Simulation summary

SG4 gives CaLaPdZn2 (C2) a conventional cell volume (Z = 2) of 218.2 Å³ and a volume per atom of 21.82 Å³.